According to r2SCAN+U, TaMoO4 [Cmmm] has a largest atomic moment of 1.72 μB, a magnetisation of 0.00 T and a lead of parallel spins over the best other order of -72 meV per magnetic atom.
At the r2SCAN level, Y11NbF36 [#1] (remark: the magnetic order is undecided) shows a largest atomic moment of 1.07 μB, a magnetisation of 0.04 T and a lead of parallel spins over the best other order of 0.0 meV per magnetic atom.
At the r2SCAN level, DyMn3Si [P4/nmm] (remark: 4f moments left out; the magnetic order is undecided) shows a largest atomic moment of 3.69 μB, a magnetisation of 0.46 T and a size of the spin polarisation at Fermi level of 28 %.
According to r2SCAN, BaNpO4 [Pbcm] has a largest atomic moment of 0.91 μB, a magnetisation of 0.00 T and a lead of parallel spins over the best other order of -5 meV per magnetic atom.
At the r2SCAN level, Co4Ga3Ge [P4/mmm] (remark: the magnetic order is undecided) shows a largest atomic moment of 0.89 μB, a magnetisation of 0.20 T, a size of the spin polarisation at Fermi level of 10 % and a lead of parallel spins over the best other order of -7 meV per magnetic atom.
According to r2SCAN+rVV10, Sr5Tl3 [#140] has a largest atomic moment of 0.19 μB, a magnetisation of 0.00 T, a size of the spin polarisation at Fermi level of 0.00 % and a lead of parallel spins over the best other order of -8 meV per magnetic atom.
According to r2SCAN+rVV10, TiMn3RuP4 [#11] (remark: the magnetic order is undecided) has a largest atomic moment of 3.08 μB, a magnetisation of 0.00 T, a size of the spin polarisation at Fermi level of 0.00 % and a lead of parallel spins over the best other order of -26 meV per magnetic atom.
According to r2SCAN+U, YCoMnO5 [#15] has a largest atomic moment of 2.79 μB, a magnetisation of 0.13 T and a lead of parallel spins over the best other order of -66 meV per magnetic atom.
At the r2SCAN+rVV10 level, AlTiSe3 [#11] (remark: the magnetic order is undecided) shows a largest atomic moment of 0.77 μB, a magnetisation of 0.05 T, a size of the spin polarisation at Fermi level of 58 % and a lead of parallel spins over the best other order of 0.0 meV per magnetic atom.
At the r2SCAN level, FeCo2 [#164] shows a largest atomic moment of 2.85 μB, a magnetisation of 2.22 T, a size of the spin polarisation at Fermi level of 63 % and a lead of parallel spins over the best other order of 141 meV per magnetic atom.
According to r2SCAN, HfTi3Fe4Sb4 [#121] has a largest atomic moment of 1.94 μB, a magnetisation of 0.21 T and a size of the spin polarisation at Fermi level of 93 %.
According to r2SCAN+U, CaFeF5 [#15] has a largest atomic moment of 4.05 μB, a magnetisation of 0.00 T and a lead of parallel spins over the best other order of -37 meV per magnetic atom.
According to r2SCAN+rVV10, Sc2Zr3ZnSb3 [P63/mcm] has a largest atomic moment of 0.30 μB, a magnetisation of 0.00 T, a size of the spin polarisation at Fermi level of 0.00 % and a lead of parallel spins over the best other order of -15 meV per magnetic atom.
At the r2SCAN+rVV10 level, MnNbO5 [#85] shows a largest atomic moment of 1.32 μB, a magnetisation of 0.00 T and a lead of parallel spins over the best other order of -46 meV per magnetic atom.
At the r2SCAN+U level, MnPdO4 [P2/m] shows a largest atomic moment of 2.57 μB, a magnetisation of 0.00 T and a lead of parallel spins over the best other order of -5 meV per magnetic atom.
According to r2SCAN, NaCaGd2Y3O5Br2Cl4 [Cm] has a largest atomic moment of 6.88 μB, a magnetisation of 0.00 T and a lead of parallel spins over the best other order of -39 meV per magnetic atom.